{"formula": "Al8SbAs7", "sg": "F-43m", "xc": "r2SCAN+rVV10", "total spin moment [μB/formula unit]": 0.00}
{"formula": "Rb2FeCoF6", "sg": "Fm-3m", "xc": "r2SCAN", "remark": "another spin order may be lower", "total spin moment [μB per formula unit]": 7.0}